{"formula": "half-Heusler ZrRhSb", "case": "Rh vacancy (VRh)", "xc": "r²SCAN with HSE06 band edges", "transition level above valence band (+1/0) [eV]": 1.07, "transition level below conduction band (+1/0) [eV]": 0.47, "transition level above valence band (0/-1) [eV]": 1.08, "transition level below conduction band (0/-1) [eV]": 0.46, "transition level above valence band (-1/-2) [eV]": 1.21, "transition level below conduction band (-1/-2) [eV]": 0.33}
{"formula": "orthorhombic AgAlO2", "case": "substitutional Sr impurity at the Ag site (SrAg)", "xc": "r²SCAN with HSE06 band edges", "transition level above valence band (+1/0) [eV]": 2.32, "transition level below conduction band (+1/0) [eV]": 0.07}
{"formula": "a-O66.67Ti33.33", "case": "Ca at an interstitial site (Ca_i), mean across sites", "xc": "r2SCAN", "remark": "the same calculation in HSE06 failed its lab check; a learned potential made the glass", "transition level above valence band (+2/+1) [eV]": 2.77, "transition level above valence band (+1/0) [eV]": 2.94}
{"formula": "cubic Y2O3", "sg": "#206", "case": "N–vacancy complex (NO–VO)", "xc": "HSE06", "remark": "N_O–v_O(+6) has rearranged away from the named sites; N_O–v_O(+6) may not be converged; N_O–v_O(+5) may not be converged", "transition level above valence band (+6/+5) [eV]": 0.35, "transition level below conduction band (+6/+5) [eV]": 5.31}
{"formula": "Sr3Al2As4", "sg": "C2/c", "case": "interstitial H", "xc": "DD-RSH-CAM", "transition level above valence band (+1/-1) [eV]": 0.55, "transition level below conduction band (+1/-1) [eV]": 1.36}
{"formula": "Ba2 Ge1 S10 Sb4", "sg": "#135", "case": "Ge on the Sb site (GeSb), Wyckoff position 8h (0.13, 0.41, 0)", "xc": "r²SCAN+rVV10 with HSE06 band edges", "transition level above valence band (+1/0) [eV]": 0.54, "transition level below conduction band (+1/0) [eV]": 1.32, "transition level above valence band (0/-1) [eV]": 0.56, "transition level below conduction band (0/-1) [eV]": 1.30}
{"formula": "Cd1 Mo1 O6 Te1", "sg": "#113", "case": "O vacancy (VO), crystallographic site 4e, x/a = 0.18, y/b = 0.68, z/c = 0.43", "xc": "DD-RSH-CAM", "transition level above valence band (+2/+1) [eV]": 2.93, "transition level below conduction band (+2/+1) [eV]": 2.30}
{"formula": "ordered W0.5Mo0.5TeSe", "sg": "#187", "case": "Mo vacancy (VMo)", "xc": "HSE06", "transition level above valence band (0/-1) [eV]": 0.86, "transition level below conduction band (0/-1) [eV]": 0.20}
{"formula": "hexagonal La2O3", "sg": "P-3m1", "case": "N on O's site next to Y on La's site", "xc": "PBE0", "remark": "the host may rearrange around N_O–Y_La(+4); the host may rearrange around N_O–Y_La(+3)", "transition level above valence band (+4/+3) [eV]": 2.05}
{"formula": "In2 Mo1 O10 Te2", "sg": "#14", "case": "Te on the Mo site (TeMo)", "xc": "r²SCAN+rVV10 with HSE06 band edges", "remark": "further charges may be stable", "transition level above valence band (+4/0) [eV]": 1.25, "transition level below conduction band (+4/0) [eV]": 2.67, "transition level above valence band (0/-2) [eV]": 2.57, "transition level below conduction band (0/-2) [eV]": 1.35, "transition level above valence band (-2/-3) [eV]": 3.15, "transition level below conduction band (-2/-3) [eV]": 0.77}
{"formula": "Ge1 O3 Sr1", "sg": "#2", "case": "substitutional C impurity at the O site (CO), Wyckoff position 2i (0.31, 0.63, 0.67)", "xc": "r²SCAN with HSE06 band edges", "remark": "further charges may be stable", "transition level above valence band (+4/+2) [eV]": 1.62, "transition level below conduction band (+4/+2) [eV]": 3.63, "transition level above valence band (+2/+1) [eV]": 2.87, "transition level below conduction band (+2/+1) [eV]": 2.38}
{"formula": "tetragonal Sr2MgMoO6", "case": "substitutional Nb impurity at the Mo site (NbMo)", "xc": "HSE06", "transition level above valence band (+1/-1) [eV]": 0.83, "transition level below conduction band (+1/-1) [eV]": 2.71}
{"formula": "Mg2 Na14 Te9", "sg": "#147", "case": "Te vacancy (VTe), at (0, 0, 0), Wyckoff 1a", "xc": "HSE06", "remark": "further charges may be stable", "transition level above valence band (+2/+1) [eV]": 1.70, "transition level below conduction band (+2/+1) [eV]": 1.33, "transition level above valence band (+1/0) [eV]": 2.24, "transition level below conduction band (+1/0) [eV]": 0.79}
{"formula": "Ca6 Ga1 N5", "sg": "#193", "case": "substitutional Mg impurity at the Ga site (MgGa)", "xc": "HSE06", "remark": "further charges may be stable", "transition level above valence band (0/-1) [eV]": 0.52, "transition level below conduction band (0/-1) [eV]": 1.11}
{"formula": "Sr2InNbO6", "sg": "P21/c", "case": "La on Sr's site", "xc": "HSE06", "remark": "further charges may be stable", "transition level above valence band (+1/0) [eV]": 4.53, "transition level below conduction band (+1/0) [eV]": 0.75}
{"formula": "C4H4CaO6", "sg": "C2/c", "case": "N on O's site, site 8f at 0.05 0.34 0.99", "xc": "r²SCAN+rVV10 with HSE06 band edges", "transition level above valence band (+1/-1) [eV]": 2.49, "transition level below conduction band (+1/-1) [eV]": 3.82}
{"formula": "Al1 O6 Sc1 Te1", "sg": "#163", "case": "substitutional Mg impurity at the Al site (MgAl)", "xc": "DD-RSH-CAM", "remark": "further charges may be stable", "transition level above valence band (0/-1) [eV]": 2.06, "transition level below conduction band (0/-1) [eV]": 5.09}
{"formula": "Lu2Sn2O7", "sg": "Fd-3m", "case": "Mg on Lu's site", "xc": "r²SCAN with HSE06 band edges", "transition level above valence band (0/-1) [eV]": 0.80, "transition level below conduction band (0/-1) [eV]": 3.62}
{"formula": "SrLu2O4", "sg": "Pnma", "case": "Zr on Lu's site, site 4c at 0.08 0.25 0.89", "xc": "DD-RSH-CAM", "remark": "further charges may be stable", "transition level above valence band (+1/0) [eV]": 6.16, "transition level below conduction band (+1/0) [eV]": 0.62}
{"formula": "As1 Bi1 Ir2 Ti2", "sg": "#6", "case": "Ir vacancy (VIr), at (0.74, 0, 0.01), Wyckoff 1a", "xc": "HSE06", "transition level above valence band (+1/0) [eV]": 0.66, "transition level below conduction band (+1/0) [eV]": 0.59, "transition level above valence band (0/-1) [eV]": 0.94, "transition level below conduction band (0/-1) [eV]": 0.30, "transition level above valence band (-1/-2) [eV]": 1.09, "transition level below conduction band (-1/-2) [eV]": 0.15}
{"formula": "InGaZnO4", "sg": "P2/m", "case": "Al on Ga's site next to a vacancy of O, an ordered alloy", "xc": "HSE06", "transition level above valence band (+2/0) [eV]": 2.54, "transition level below conduction band (+2/0) [eV]": 0.44}
{"formula": "a-La18.18O63.64Si18.18", "case": "C at an interstitial site (C_i), mean across sites", "xc": "r2SCAN", "remark": "the same calculation in HSE06 failed its lab check; a learned potential made the glass", "transition level above valence band (+4/+3) [eV]": 2.52, "transition level above valence band (+3/+2) [eV]": 0.52, "transition level above valence band (+2/+1) [eV]": 2.82, "transition level above valence band (+1/0) [eV]": 2.64, "transition level above valence band (0/-1) [eV]": 2.69, "transition level above valence band (-1/-2) [eV]": 3.10}
{"formula": "akimotoite (MgSiO3)", "sg": "R-3", "case": "interstitial O", "xc": "r²SCAN with HSE06 band edges", "remark": "further charges may be stable", "transition level above valence band (+1/0) [eV]": 1.52, "transition level below conduction band (+1/0) [eV]": 6.61, "transition level above valence band (0/-2) [eV]": 4.84, "transition level below conduction band (0/-2) [eV]": 3.29}
{"formula": "Ca2Ge7O16", "sg": "P-4b2", "case": "O vacancy, site 8i at 0.0 0.38 0.25", "xc": "HSE06", "remark": "further charges may be stable", "transition level above valence band (+2/0) [eV]": 2.91, "transition level below conduction band (+2/0) [eV]": 2.19}
{"formula": "orthorhombic SiP", "sg": "#36", "case": "H at an interstitial site (H_i)", "xc": "HSE06", "transition level above valence band (+1/-1) [eV]": 1.32, "transition level below conduction band (+1/-1) [eV]": 0.55}
{"formula": "As2 Ge1 K2", "sg": "#72", "case": "Ge self-interstitial (Ge_i)", "xc": "HSE06", "transition level above valence band (+2/+1) [eV]": 0.43, "transition level below conduction band (+2/+1) [eV]": 1.15, "transition level above valence band (+1/0) [eV]": 0.70, "transition level below conduction band (+1/0) [eV]": 0.87, "transition level above valence band (0/-1) [eV]": 1.20, "transition level below conduction band (0/-1) [eV]": 0.38}
{"formula": "chalcopyrite CuGaSe2", "case": "Se on the Ga site (SeGa)", "xc": "r²SCAN with HSE06 band edges", "transition level above valence band (+1/0) [eV]": 0.48, "transition level below conduction band (+1/0) [eV]": 0.87, "transition level above valence band (0/-1) [eV]": 0.85, "transition level below conduction band (0/-1) [eV]": 0.50}
{"formula": "Ag1 As1 Mg1 O4", "sg": "#82", "case": "substitutional Si impurity at the As site (SiAs)", "xc": "r²SCAN with HSE06 band edges", "remark": "further charges may be stable", "transition level above valence band (0/-1) [eV]": 2.05, "transition level below conduction band (0/-1) [eV]": 1.47}
{"formula": "Ca2 P2 S6", "sg": "#14", "case": "P vacancy (VP)", "xc": "r²SCAN with HSE06 band edges", "transition level above valence band (+1/-1) [eV]": 2.30, "transition level below conduction band (+1/-1) [eV]": 1.93, "transition level above valence band (-1/-2) [eV]": 2.95, "transition level below conduction band (-1/-2) [eV]": 1.27, "transition level above valence band (-2/-3) [eV]": 3.12, "transition level below conduction band (-2/-3) [eV]": 1.10}
{"formula": "1T-ZrS2", "sg": "P-3m1", "case": "interstitial Li", "xc": "r²SCAN+rVV10 with HSE06 band edges", "transition level above valence band (+1/0) [eV]": 1.66, "transition level below conduction band (+1/0) [eV]": 0.02}
{"formula": "In1 Se3", "sg": "#1", "case": "substitutional I impurity at the Se site (ISe), at (0.56, 0.9, 0.86), Wyckoff 1a", "xc": "HSE06", "transition level above valence band (+1/-1) [eV]": 1.02, "transition level below conduction band (+1/-1) [eV]": 0.38}
{"formula": "La2MoO6", "sg": "I41/acd", "case": "interstitial H", "xc": "DD-RSH-CAM", "transition level above valence band (+1/0) [eV]": 4.03, "transition level below conduction band (+1/0) [eV]": 1.12, "transition level above valence band (0/-1) [eV]": 4.65, "transition level below conduction band (0/-1) [eV]": 0.49}